Compound & Space group & Method & Energy above hull [meV/atom] & Cohesive energy [eV/atom] & Density [g/cm³] & measured \\
\hline
K$_{2}$B$_{10}$O$_{14}$(OH)$_{4}$·H$_{2}$O & P-1 & r2SCAN & 0.0 & 5.79 & 2.13 & - \\
SrAgSF & P4/nmm & r2SCAN & 0.0 & 4.39 & 5.43 & - \\
nickel silicide NiSi$_{64}$ & R-3m & r2SCAN & 28 & 4.66 & 2.38 & - \\
C$_{9}$H$_{12}$BNO$_{4}$ & P2$_{1}$ & r2SCAN+rVV10 & 143 & 4.95 & 1.59 & - \\
Sr$_{3}$Ca$_{2}$(PO$_{4}$)$_{3}$F & P1 & r2SCAN & 4 & 5.86 & 3.80 & - \\
Ba$_{6}$As$_{2}$PN & P2$_{1}$/c & r2SCAN+rVV10 & 54 & 3.92 & 4.84 & - \\
sphene (CaTiSiO$_{5}$) & C2/c & r2SCAN & 0.0 & 6.53 & 3.54 & density = 3.5 g/cm³ (titanite) \\
Cs$_{3}$HF$_{2}$ & P-3m1 & r2SCAN+rVV10 & 5 & 3.11 & 4.38 & - \\